DFT results

We ran r2SCAN on Pd5P (space group C2/m) and found that its 300 K resistivity of 8-nm-wide square nanowires from r2SCAN, corrected for spin-orbit interaction where applicable is 30.3 uOhm cm, its r2SCAN Drude scattering time τ of electrons at room temperature, including any SOC correction is 12.8 fs, its phonon contribution to the resistivity at 77 K from Ziman's formula with the r2SCAN functional and any spin-orbit coupling (SOC) correction is 3.76 uOhm cm, its plasma energy ħω_p calculated with r2SCAN, including any SOC shift is 4.45 eV, its d ln ρe-ph/dT at room temperature (r2SCAN, SOC-corrected where applicable) is 0.352 % per K and its ρ_max/ρ_min over directions (r2SCAN, SOC-corrected where applicable) is 1.24.
When CoCuAl3 (space group P3m1) (spin-orbit: if heavy) is calculated with r2SCAN, the 300 K resistivity of 8-nm-wide square nanowires from r2SCAN, corrected for spin-orbit interaction where applicable is 20.0 uOhm cm.